Q: What does DFT-PBEsol give for cubic NbH2 [#225] (at the lattice parameters of VH2)?
A: The room-temperature resistivity is 6.2 uOhm cm.

Q: What does DFT-r2SCAN give for cubic BaNiH3 [#221]?
A: The ΔH_f is -0.36 eV/atom.

Q: What does r2SCAN+rVV10 give for Th3Pt3As4 [P3m1]?
A: The density is 11.58 g/cm³, the ΔE vs. competing phases is 184 meV/atom, the cohesive energy per atom is 6.09 eV/atom and the total density of states (TDOS) at E_F is 0.60 per eV per atom.

Task: estimate the PET-OMAD-S (machine-learned potential) result for orthorhombic MgZnO2 [#65].
Answer: min. optical phonon freq. at Γ (imag. as negative) 66.98 cm-1

Task: estimate the WC result for bcc W.
Answer: density of states within about 0.4 eV of the Fermi energy 0.473 states/eV per atom

Task: estimate the MACE-MPA-0 (machine-learned potential) result for tetragonal TaSiC2 [#115].
Answer: bulk modulus 154 GPa

Task: estimate the r2SCAN+D3 result for monoclinic ZrNI [#11].
Answer: density 5.41 g/cm³ and ΔE vs. competing phases 15 meV/atom
In experiments on ZrNI (FeOCl type, Pmmn), the density is 5.31 g/cm³ (X-ray density, X-ray powder diffraction).

Q: What does DFT-PBEsol give for a layer of InP on +0%-strained InAs, starting with the cation plane?
A: The magnitude of the lattice strain in the barrier layer is 3.56 %.

Q: What does DFT-PBE give for LiAuSb [F-43m]?
A: The magnetization M is 0.00 μB/atom.

Task: estimate the DFT-PBEsol result for C15 KBi2 (remark: doubtful).
Answer: density of states within about 0.2 eV of the Fermi energy 0.298 states/eV per atom

Q: What does DFT-HSE06 give for KTlI2 [C2/m]?
A: The computed minimum direct energy gap is 3.65 eV.

Task: estimate the DFT-PBEsol result for tetragonal CaCoN [#131].
Answer: ΔH_f -0.68 eV/atom